When intermetallic CsRb3K2Bi2 (P3m1) is calculated with r2SCAN+rVV10, the average QTAIM atomic volume of Cs is 46.9 Å3, the average QTAIM atomic volume of Rb is 36.6 Å3, the average QTAIM atomic volume of K is 28.6 Å3 and the average QTAIM atomic volume of Bi is 84.1 Å3. We ran r2SCAN meta-GGA on cadmium titanium oxide (Cd2Ti3O8) (C2/m) and found that its ΔE_hull is 12 meV per atom, its cohesive energy is 5.71 eV/atom and its density is 5.27 g/cm^3. When rhodium boride (Rh2B) (Pnma) is calculated with r2SCAN meta-GGA, the C_abs/V of a small sphere in water (400–700 nm) is 13 μm²/μm³ and the C_abs/V of a small sphere in water (700–1350 nm) is 3.6 μm²/μm³. In the lab, BaSiO3 (orthorhombic, P212121) shows a density of 4.399 g/cm³ (298 K). When barium metasilicate (BaSiO3) (C2/c) is calculated with r2SCAN meta-GGA, the shear elastic modulus is 33.7 GPa, the tensile modulus is 86.8 GPa, the lateral contraction ratio ν is 0.29, the density is 4.14 g/cm^3, the bulk modulus B is 66.9 GPa and the universal anisotropy index (5G_V/G_R + K_V/K_R − 6) is 0.32. We ran r2SCAN meta-GGA on intermetallic SmCoGa4 (Cmcm) and found that its elastic stiffness constant C44 is 47.4 GPa, its elastic stiffness constant C55 is 72.0 GPa and its elastic stiffness constant C66 is 54.7 GPa. When silver lead bromide (Ag2PbBr4) (C2/m) (under biaxial strain of +0.75% in the (010) plane) is calculated with DFT (PBEsol), the lowest zone-center optical phonon frequency (negative if imaginary) is 14.60 cm^-1. We ran r2SCAN+U shifted to the HSE06 gap on LiMn(HPO4)2 (P21212) and found that its long-wavelength refractive index is 1.73, its optical permittivity ε_opt is 2.99, its n(589 nm) is 1.78, its birefringence Δn at long wavelengths is 0.146, its double refraction for 589 nm light is 0.154 and its V_d is 14. We ran WC on TaNbSn (I4mm) and found that its calculated E_g is 0.00 eV. We ran r2SCAN+U on Cs2MnP2O7 (Pnma) and found that its elastic stiffness constant C44 is 13.7 GPa, its elastic stiffness constant C55 is 12.6 GPa and its elastic stiffness constant C66 is 10.4 GPa. When rubidium copper manganese sulfide (Rb2CuMnS4) (Fddd) is calculated with r2SCAN+rVV10, the N_V (300 K) is 8.1e+19 cm^-3, the spacing between the uppermost valence band and the next one of like spin is 0.00 eV and the splitting between the highest spin-up and highest spin-down valence states is 0.19 eV. We ran r2SCAN+U on Ba2NpRuO6 (Fm-3m) and found that its L* (CIELAB colour) is 39, its color coordinate a* is -5, its yellowness (b*) is -11 and its CIELAB chroma C* is 12. When a Ba2NF(01-12) [R-3m]/HfO2(111) [Fm-3m] junction is calculated with r2SCAN+rVV10 with HSE06 band edges, the valence band offset (Ba2NF relative to HfO2) is 4.50 eV and the conduction band offset (Ba2NF relative to HfO2) is 0.90 eV.